First-principles data

Compound & Symmetry & Functional & Result \\
\hline
rhombohedral AlTi$_4$S$_8$ (aluminum titanium sulfide) & No. 166 & r²SCAN & ω$_p$ 1.67 eV; rms electron group velocity at E$_F$ 2.54 ×10⁵ m/s; ρλ 49.5 ×10⁻¹⁶ Ω m²; minimum plasma frequency 1.20 eV; max. plasma freq. 1.86 eV; figure of merit ρλ along the optimal transport axis 40.4 ×10⁻¹⁶ Ω m² \\
monoclinic Li$_2$Mg$_8$Ni intermetallic & No. 12 & r²SCAN & ω$_p$ 5.68 eV; rms electron group velocity at E$_F$ 8.45 ×10⁵ m/s; ρλ 13.5 ×10⁻¹⁶ Ω m²; minimum plasma frequency 5.38 eV; max. plasma freq. 6.19 eV; figure of merit ρλ along the optimal transport axis 11.8 ×10⁻¹⁶ Ω m² \\
Sr2Rh3CuSn4 & P-4m2 & r²SCAN & ω$_p$ 4.25 eV; rms electron group velocity at E$_F$ 5.31 ×10⁵ m/s; ρλ 15.0 ×10⁻¹⁶ Ω m²; minimum plasma frequency 2.72 eV; max. plasma freq. 4.83 eV; figure of merit ρλ along the optimal transport axis 11.7 ×10⁻¹⁶ Ω m² \\
LiPd2Al4 & R-3m & r²SCAN & ω$_p$ 7.67 eV; rms electron group velocity at E$_F$ 10.8 ×10⁵ m/s; ρλ 9.24 ×10⁻¹⁶ Ω m²; minimum plasma frequency 7.31 eV; max. plasma freq. 7.84 eV; figure of merit ρλ along the optimal transport axis 8.84 ×10⁻¹⁶ Ω m² \\
Ir6Ga5Al & Immm & r²SCAN & ω$_p$ 4.61 eV; rms electron group velocity at E$_F$ 6.77 ×10⁵ m/s; ρλ 19.1 ×10⁻¹⁶ Ω m²; minimum plasma frequency 4.50 eV; max. plasma freq. 4.80 eV; figure of merit ρλ along the optimal transport axis 18.5 ×10⁻¹⁶ Ω m² \\
bilayer manganite Sr$_2$LaMn$_2$O$_7$ & - & r2SCAN+U & ω$_p$ 2.78 eV; rms electron group velocity at E$_F$ 7.43 ×10⁵ m/s; ρλ 49.3 ×10⁻¹⁶ Ω m²; minimum plasma frequency 0.60 eV; max. plasma freq. 3.38 eV; figure of merit ρλ along the optimal transport axis 34.1 ×10⁻¹⁶ Ω m² \\
cubic TiVMoCo intermetallic & No. 216 & r²SCAN & ω$_p$ 3.09 eV; rms electron group velocity at E$_F$ 3.53 ×10⁵ m/s; ρλ 19.5 ×10⁻¹⁶ Ω m² \\
CePdSn & P-62m & r²SCAN & ω$_p$ 1.83 eV; rms electron group velocity at E$_F$ 3.18 ×10⁵ m/s; ρλ 48.8 ×10⁻¹⁶ Ω m²; minimum plasma frequency 1.55 eV; max. plasma freq. 2.29 eV; figure of merit ρλ along the optimal transport axis 29.9 ×10⁻¹⁶ Ω m² \\
cubic ordered Ta$_{0.5}$Nb$_{0.5}$Mn & No. 225 & r²SCAN & ω$_p$ 4.90 eV; rms electron group velocity at E$_F$ 7.21 ×10⁵ m/s; ρλ 15.1 ×10⁻¹⁶ Ω m² \\
tetragonal Fe$_3$Pd$_{12}$Ag intermetallic & No. 123 & r²SCAN & ω$_p$ 5.30 eV; rms electron group velocity at E$_F$ 4.90 ×10⁵ m/s; ρλ 11.6 ×10⁻¹⁶ Ω m²; minimum plasma frequency 5.14 eV; max. plasma freq. 5.37 eV; figure of merit ρλ along the optimal transport axis 10.6 ×10⁻¹⁶ Ω m² \\
orthorhombic Zr$_2$InN (zirconium indium nitride) & No. 63 & r²SCAN & ω$_p$ 3.58 eV; rms electron group velocity at E$_F$ 3.92 ×10⁵ m/s; ρλ 16.7 ×10⁻¹⁶ Ω m²; minimum plasma frequency 3.06 eV; max. plasma freq. 4.06 eV; figure of merit ρλ along the optimal transport axis 12.6 ×10⁻¹⁶ Ω m² \\
tetragonal La$_2$ScSnO (lanthanum scandium tin oxide) & No. 123 & r²SCAN & ω$_p$ 2.36 eV; rms electron group velocity at E$_F$ 3.32 ×10⁵ m/s; ρλ 32.0 ×10⁻¹⁶ Ω m²; minimum plasma frequency 2.04 eV; max. plasma freq. 2.89 eV; figure of merit ρλ along the optimal transport axis 22.1 ×10⁻¹⁶ Ω m² \\
Zr4SiC2Sb & P-6m2 & r²SCAN & ω$_p$ 4.56 eV; rms electron group velocity at E$_F$ 5.49 ×10⁵ m/s; ρλ 13.4 ×10⁻¹⁶ Ω m²; minimum plasma frequency 3.32 eV; max. plasma freq. 5.07 eV; figure of merit ρλ along the optimal transport axis 11.1 ×10⁻¹⁶ Ω m² \\
B2 SmCd & - & r²SCAN & ω$_p$ 3.94 eV; rms electron group velocity at E$_F$ 4.16 ×10⁵ m/s; ρλ 14.6 ×10⁻¹⁶ Ω m²; spin polarization of the current -24 % \\
monoclinic Ba$_3$Ca$_2$Sb$_4$ (barium calcium antimonide) & No. 12 & r2SCAN+rVV10 & ω$_p$ 0.49 eV; rms electron group velocity at E$_F$ 2.35 ×10⁵ m/s; ρλ 532 ×10⁻¹⁶ Ω m²; minimum plasma frequency 0.15 eV; max. plasma freq. 0.71 eV; figure of merit ρλ along the optimal transport axis 296 ×10⁻¹⁶ Ω m² \\
tetragonal ordered Zr$_{0.2}$Ti$_{0.8}$Mn & No. 123 & r²SCAN & ω$_p$ 4.08 eV; rms electron group velocity at E$_F$ 3.28 ×10⁵ m/s; ρλ 10.3 ×10⁻¹⁶ Ω m²; minimum plasma frequency 1.47 eV; max. plasma freq. 4.88 eV; figure of merit ρλ along the optimal transport axis 7.24 ×10⁻¹⁶ Ω m² \\
monoclinic Sc$_5$Zr intermetallic & No. 8 & r²SCAN & ω$_p$ 2.28 eV; rms electron group velocity at E$_F$ 2.35 ×10⁵ m/s; ρλ 23.8 ×10⁻¹⁶ Ω m²; minimum plasma frequency 2.00 eV; max. plasma freq. 2.65 eV; figure of merit ρλ along the optimal transport axis 17.3 ×10⁻¹⁶ Ω m² \\
tetragonal GdFeCoSi$_2$ (gadolinium iron cobalt silicide) & No. 119 & r²SCAN & ω$_p$ 3.87 eV; rms electron group velocity at E$_F$ 4.38 ×10⁵ m/s; ρλ 15.2 ×10⁻¹⁶ Ω m²; minimum plasma frequency 3.58 eV; max. plasma freq. 4.40 eV; figure of merit ρλ along the optimal transport axis 12.0 ×10⁻¹⁶ Ω m² \\
hexagonal Y$_3$GaN$_2$ (yttrium gallium nitride) & No. 194 & r²SCAN & ω$_p$ 3.68 eV; rms electron group velocity at E$_F$ 5.28 ×10⁵ m/s; ρλ 19.9 ×10⁻¹⁶ Ω m²; minimum plasma frequency 1.14 eV; max. plasma freq. 4.44 eV; figure of merit ρλ along the optimal transport axis 13.9 ×10⁻¹⁶ Ω m² \\
cubic ScNiCuAl intermetallic & No. 216 & r²SCAN & ω$_p$ 5.09 eV; rms electron group velocity at E$_F$ 5.07 ×10⁵ m/s; ρλ 9.87 ×10⁻¹⁶ Ω m² \\
orthorhombic NbNiRuPt intermetallic & No. 47 & r²SCAN & ω$_p$ 4.19 eV; rms electron group velocity at E$_F$ 5.05 ×10⁵ m/s; ρλ 15.9 ×10⁻¹⁶ Ω m²; minimum plasma frequency 3.48 eV; max. plasma freq. 5.17 eV; figure of merit ρλ along the optimal transport axis 11.0 ×10⁻¹⁶ Ω m² \\
tetragonal BaEuAg$_2$Se$_2$F$_2$ & No. 99 & r²SCAN & ω$_p$ 0.59 eV; rms electron group velocity at E$_F$ 1.53 ×10⁵ m/s; ρλ 449 ×10⁻¹⁶ Ω m²; minimum plasma frequency 0.52 eV; max. plasma freq. 0.63 eV; figure of merit ρλ along the optimal transport axis 388 ×10⁻¹⁶ Ω m² \\
trigonal Rb$_3$LiSc$_2$Cl$_9$ (rubidium lithium scandium chloride) & No. 164 & r2SCAN+rVV10 & ω$_p$ 0.71 eV; rms electron group velocity at E$_F$ 1.32 ×10⁵ m/s; ρλ 138 ×10⁻¹⁶ Ω m²; minimum plasma frequency 0.42 eV; max. plasma freq. 0.81 eV; figure of merit ρλ along the optimal transport axis 107 ×10⁻¹⁶ Ω m² \\
Hf3ZrAs4 & P3m1 & r²SCAN & ω$_p$ 3.00 eV; rms electron group velocity at E$_F$ 4.66 ×10⁵ m/s; ρλ 27.8 ×10⁻¹⁶ Ω m²; minimum plasma frequency 2.28 eV; max. plasma freq. 3.31 eV; figure of merit ρλ along the optimal transport axis 23.7 ×10⁻¹⁶ Ω m² \\